Simulation summary

| Formula | Symmetry | Case | Functional | Remark | Result |
|---|---|---|---|---|---|
| cesium bromide (110)/magnesium antimonide (10-11) | - | - | r2SCAN+rVV10 with HSE06 band edges | - | valence-band edge of the film above that of the substrate -3.15 eV; conduction-band edge of the film above that of the substrate 1.90 eV |
| AgNbO8P2 | C2/m | F replacing O, 4i, frac. coords. 0.24 0 0.11, growth conditions minimizing the defect's E_form | r2SCAN with HSE06 band edges | further charges may be stable | charge-state -1 formation energy (EF at the VB maximum) 4.41 eV |
| Cs3KMo2S8 | P-3m1 | - | r2SCAN+rVV10 | - | me* 2.00 m_e |
| PtY2Zn16 | R3m | - | r2SCAN | - | (ρλ)_max (worst transport axis) 22.9 ×10⁻¹⁶ Ω m² |
| Sr2Rh3CuSn4 | P-4m2 | - | r2SCAN | - | reflectance at a wavelength of 450 nm 46 %; reflectance at a wavelength of 550 nm 57 %; reflectance at a wavelength of 633 nm 58 %; reflectance at a wavelength of 650 nm 59 % |
| CaS4Sc2 | Pnma | Mg replacing Sc, 4c position, (x, y, z) = (0.06, 0.25, 0.39) | r2SCAN with HSE06 band edges | further charges may be stable | (+1/-1) CTL above the VBM 0.13 eV; (+1/-1) CTL below the CBM 2.14 eV |
| RbNaAgP | P21/m | - | r2SCAN+rVV10 shifted to the HSE06 gap | - | 589 nm refractive index along an indicatrix axis inclined at 37° to a 2.79; refractive index at 589 nm at 47° to the c axis 3.47; b-axis refractive index at 589 nm 4.07 |
| Al3GaNb4Zr4 | Amm2 | - | PBEsol+DMFT | - | largest lasting magnetic moment of any d shell in the paramagnetic regime 0.118 μB; max. instantaneous d moment 1.739 μB; quasiparticle mass enhancement factor m*/mb 1.069 |
| orthorhombic perovskite O3SnSr | Pnma | Al replacing Sn | r2SCAN with HSE06 band edges | further charges may be stable | ZPL energy for electron capture by the 0 charge state 2.42 eV; relaxation energy E_rel (electron capture, initial charge 0) 0.99 eV; mean phonon energy ħω for electron capture at q = 0 56 meV; lower bound on the Huang–Rhys factor S for electron capture in charge state 0 17.8; classical electron capture barrier ΔEb (initial charge 0) 0.51 eV; PL peak position for radiative electron capture by the 0 charge state 1.43 eV |
| AuInS3Sn | Cmcm | conduction electrons | r2SCAN + spin-orbit coupling | The undoped crystal's own electrons and holes change the coefficient by 10 μV/K or more up to 10¹⁸ per cm³ at 900 K, and the second set's often at heavier doping and lower temperature too. Those values hang on the gap, and on giving electrons and holes the same relaxation time. r2SCAN usually makes a gap too narrow. HSE06 gives these bands a gap of 1.26 eV | peak τ-scaled power factor σS²/τ at 300 K 13 ×10¹⁰ W/(m K² s); peak τ-scaled power factor σS²/τ at 600 K 31 ×10¹⁰ W/(m K² s); peak τ-scaled power factor σS²/τ at 900 K 49 ×10¹⁰ W/(m K² s) |
| CFeMn | P6_3mc | - | PBEsol | - | calculated VBM–CBM gap 0.0 eV |
| Au2PtSc8 | C2/m | - | r2SCAN | - | magnetic moment 0.0 μB per atom |
| CrV2W | F-43m | - | r2SCAN | - | CIELAB lightness L* 81; CIELAB a* (+ red, − green) -1; b* coordinate in CIELAB colour space 3; CIELAB chroma C* 3 |
| AgAu6GeSr2 | C2/m | - | r2SCAN | - | real part of the dielectric function at 633 nm -11; imaginary permittivity ε″ at 633 nm 16 |
| MgNY2 | P6_3/mmc | - | r2SCAN | - | mean Bader charge on yttrium atoms 1.38 e; mean Bader charge on magnesium atoms -0.68 e; mean Bader charge on nitrogen atoms -2.08 e |
| fergusonite-type EuO4Ta | - | calculated at 300 K | r2SCAN | - | cutoff frequency for 50% of the phonon heat transport in 100 nm grains 84 1/cm; cutoff frequency for 90% of the phonon heat transport in 100 nm grains 364 1/cm |
| Al4CoRu2 | R-3m | - | HSE06 | - | wavenumber of the lowest-lying optical phonon at the Brillouin zone centre (negative if imaginary) 115.6 1/cm |
| rhombohedral Bi2Se3 | - | (0001)-oriented surface, outermost layer Se, subsurface Bi, from the bulk band edges | r2SCAN+rVV10 | - | CBM depth below vacuum 5.1 eV |
| AuBaGa | Pnma | - | vdW-DF-cx | - | N(E) within ~0.4 eV of EF 0.511 states/eV per atom |
| USnO | P4/nmm | - | r2SCAN | - | magnetization 0.51 T; spin polarization at the Fermi level 75 % |
| Ag2CdSSnTe3 | Cm | uniaxial strain ε = -1% along [010] | r2SCAN | - | ΔE vs. the undeformed cell 0.405 meV/atom; uniaxial tensile stress (negative in compression) -0.412 GPa |
| Cs3Ag2MnCl8 | P-3m1 | - | r2SCAN+U+rVV10 | - | Cl 3p orbital occupancy per atom 5.6; chlorine 3p band centre (filled states only, Fermi level at zero) -2.32 eV |
| AlAs2B2P | Imm2 | uniaxial strain ε = -2% along [010] | PET-OMat-S (machine-learned potential) | - | atomic volume 16 Å³ per atom |
| KSbP2S6 | P21 | (100) surface | r2SCAN | - | surface energy γ 0.1 J/m² |
| LaGaOSe2 | Pca21 | - | r2SCAN | - | 11 component of the elastic stiffness tensor in Voigt notation 109 GPa; 12 component of the elastic stiffness tensor in Voigt notation 38.0 GPa; 13 component of the elastic stiffness tensor in Voigt notation 20.0 GPa; 22 component of the elastic stiffness tensor in Voigt notation 80.7 GPa; 23 component of the elastic stiffness tensor in Voigt notation 36.7 GPa; 33 component of the elastic stiffness tensor in Voigt notation 127 GPa |
| BGe3Zr5 | P6_3/mcm | (11-20)-oriented surface | r2SCAN | - | vacuum work function 4.2 eV |
| HfO8SiZr2 | Pmmn | - | HSE06 | - | calculated smallest direct gap 4.192 eV; median ħω of optical transitions 10.73 eV |
| MgNi6W | P4/mmm | - | r2SCAN | - | plasma frequency 2.19 eV; rms Fermi velocity ⟨v_F²⟩^(1/2) 3.64 ×10⁵ m/s; ρ·λ 43.7 ×10⁻¹⁶ Ω m²; ħω_p,min 2.14 eV; maximum Drude plasma frequency 2.22 eV; product of resistivity and electron mean free path along the most favourable axis 42.6 ×10⁻¹⁶ Ω m² |
| SrPb2O2Br2 | C2/m | - | rVV10 | - | me* 0.48 m_e |
| Ge4In2Rh4Sr | I-42m | - | r2SCAN | - | shortest Rh–Ge bond length 2.38 Å; shortest Rh–In bond length 2.76 Å; shortest Sr–Ge bond length 3.23 Å |
| BaSb3 | C2/m | Si substituting for Sb (3-fold site), 1 in 24 | r2SCAN | - | lattice parameter along the a axis 10.92 Å; lattice constant b 8.558 Å; c 6.569 Å; ⟨d⟩ from the doped site to its 3 NNs 2.640 Å; volumetric strain based on volume per atom -1.103 % |
| NbCu2 | - | (110) film, about 10 Å thick ({100} on the underlying cubic axes), with Ag for the outermost Cu | PBEsol | - | N(E) within ~0.2 eV of EF 0.736 states/eV per atom |